{"formula": "ZrSc5Fe4Cu2", "sg": "I4/mmm, No. 139", "xc": "PBEsol", "conventional cell volume [Å³]": 366.8, "number of atoms in the cell": 24, "volume per atom [Å³]": 15.28}
{"formula": "Cu3Au-type TaIr3", "xc": "r2SCAN", "conventional cell volume (4 atoms) [Å³]": 59.24, "volume per atom [Å³]": 14.81}
{"formula": "Mg2La3Ag", "sg": "P4/mmm, No. 123", "xc": "r2SCAN", "conventional cell volume (Z = 1) [Å³]": 180.7}
{"formula": "Bi4Se4TeS", "sg": "C2/m", "xc": "rev-vdW-DF2", "conventional cell volume [Å³]": 588.9, "number of formula units Z": 2}
{"formula": "La2Cu3ZnSn4", "sg": "P-4m2, No. 115", "xc": "r2SCAN", "conventional cell volume [Å³]": 218.4, "number of atoms in the cell": 10}
{"formula": "LaRuAuGa2", "sg": "P4/nmm, No. 129", "xc": "HSEsol", "conventional cell volume [Å³]": 194.6, "number of formula units Z": 2}
{"formula": "Mg5Se4S", "sg": "Immm, No. 71", "xc": "HSE06", "conventional cell volume [Å³]": 397.0, "number of formula units Z": 2, "volume per atom [Å³]": 19.85}
{"formula": "CsGe3P3", "sg": "Pmc2_1, No. 26", "xc": "LDA", "conventional cell volume (Z = 2) [Å³]": 364.0}
{"formula": "AgInSe", "sg": "Cmcm", "xc": "BEEF-vdW", "conventional cell volume (Z = 4) [Å³]": 333.0}
{"formula": "BaZnNpN3", "sg": "P2_1/m, No. 11", "xc": "r2SCAN", "conventional cell volume (Z = 2) [Å³]": 196.1}
{"formula": "Ba2BP2", "sg": "C2/m, No. 12", "xc": "r2SCAN", "conventional cell volume (Z = 4) [Å³]": 637.8}
{"formula": "Ni7GaP2", "sg": "I4/mmm, No. 139", "xc": "PBEsol", "conventional cell volume [Å³]": 226.2, "number of atoms in the cell": 20, "volume per atom [Å³]": 11.31}
{"formula": "Ta5Mo4Fe", "sg": "P4/mmm, No. 123", "xc": "r2SCAN", "conventional cell volume [Å³]": 162.4, "number of formula units Z": 1}
{"formula": "LiWO3", "sg": "R3c, No. 161", "xc": "r2SCAN", "conventional cell volume (hexagonal axes, Z = 6) [Å³]": 311.7}
{"formula": "Ca3Zn5Ge", "sg": "Ima2", "xc": "r2SCAN", "conventional cell volume [Å³]": 739.4, "number of atoms in the cell": 36}
{"formula": "Sn4Se5", "sg": "I4/m, No. 87", "xc": "PBEsol", "conventional cell volume (Z = 2) [Å³]": 478.8}